MgHg2S3 [Cmc21], holes
functional: r2SCAN + spin-orbit coupling
remark: The undoped crystal's own electrons and holes change the coefficient by 10 μV/K or more up to 10¹⁸ per cm³ at 900 K, and the second set's often at heavier doping and lower temperature too. Those values hang on the gap, and on giving electrons and holes the same relaxation time. r2SCAN usually makes a gap too narrow. HSE06 gives these bands a gap of 1.74 eV
S (900 K, doping 1e+18 cm⁻³): 727 μV K⁻¹
S (900 K, doping 1e+19 cm⁻³): 546 μV K⁻¹
S (900 K, doping 1e+20 cm⁻³): 350 μV K⁻¹
S (900 K, doping 1e+21 cm⁻³): 167 μV K⁻¹

Ba4BiPO [I4mm], n-type conduction
functional: r2SCAN + spin-orbit coupling
remark: The undoped crystal's own electrons and holes change the coefficient by 10 μV/K or more up to 10¹⁸ per cm³ at 600 K and up to 10¹⁹ at 900 K, and the second set's often at heavier doping and lower temperature too. Those values hang on the gap, and on giving electrons and holes the same relaxation time. r2SCAN usually makes a gap too narrow. HSE06 gives these bands a gap of 0.69 eV
S (900 K, doping 1e+18 cm⁻³): -164 μV K⁻¹
S (900 K, doping 1e+19 cm⁻³): -304 μV K⁻¹
S (900 K, doping 1e+20 cm⁻³): -158 μV K⁻¹
S (900 K, doping 1e+21 cm⁻³): -83 μV K⁻¹